When monoclinic K2PaUSe4 [P2/m, monoclinic] is calculated with r²SCAN+rVV10, the states at Fermi level with spin-orbit coupling is 0.40 per eV per atom.
We ran r²SCAN on monoclinic MnNi2PdPt [P2_1/m, monoclinic] and found that its states at Fermi level with spin-orbit coupling is 0.74 per eV per atom.
We ran r²SCAN on orthorhombic Ca3Ni6Sb4As2 [Immm, orthorhombic] and found that its states at Fermi level with spin-orbit coupling is 0.48 per eV per atom.
We ran r²SCAN+rVV10 on monoclinic Ba6Pt2AuBr3 [C2/m, monoclinic] and found that its states at Fermi level with spin-orbit coupling is 0.73 per eV per atom.
When tetragonal ScHf2Co3 [P4/mmm, tetragonal] is calculated with r²SCAN, the states at Fermi level with spin-orbit coupling is 0.36 per eV per atom and the cohesive energy with spin-orbit coupling is 5.40 eV/atom.
We ran r²SCAN+rVV10 on rhombohedral ZrTi3Te8 [R-3m, rhombohedral] and found that its states at Fermi level with spin-orbit coupling is 0.37 per eV per atom.
We ran r²SCAN on tetragonal Sc2NiAu3 [P4mm, tetragonal] and found that its states at Fermi level with spin-orbit coupling is 0.48 per eV per atom.
When tetragonal Mn2WSi [P4/mmm, tetragonal] is calculated with r²SCAN, the states at Fermi level with spin-orbit coupling is 0.24 per eV per atom and the cohesive energy with spin-orbit coupling is 4.74 eV/atom.
We ran r²SCAN on monoclinic TiSb2 [C2/m, monoclinic] and found that its states at Fermi level with spin-orbit coupling is 0.73 per eV per atom.
We ran r²SCAN on rhombohedral Ce2Ni3Os [R-3m, rhombohedral] and found that its states at Fermi level with spin-orbit coupling is 1.12 per eV per atom.
We ran r²SCAN on orthorhombic AgAu2 [Pnma, orthorhombic] and found that its states at Fermi level with spin-orbit coupling is 0.27 per eV per atom.
We ran r²SCAN on trigonal TaNbC [P3m1, trigonal] and found that its states at Fermi level with spin-orbit coupling is 0.22 per eV per atom and its cohesive energy with spin-orbit coupling is 7.81 eV/atom.
We ran r²SCAN on monoclinic Y6Si2TeS3 [C2/m, monoclinic] and found that its states at Fermi level with spin-orbit coupling is 0.28 per eV per atom.
We ran r²SCAN on rhombohedral Hf2Be17 [R-3m, rhombohedral] and found that its states at Fermi level with spin-orbit coupling is 0.16 per eV per atom and its cohesive energy with spin-orbit coupling is 4.28 eV/atom.
We ran r²SCAN on orthorhombic La3Zn2Sn2 [Immm, orthorhombic] and found that its states at Fermi level with spin-orbit coupling is 0.56 per eV per atom.
We ran r²SCAN on monoclinic Y5BiP6 [C2/m, monoclinic] and found that its states at Fermi level with spin-orbit coupling is 0.003 per eV per atom.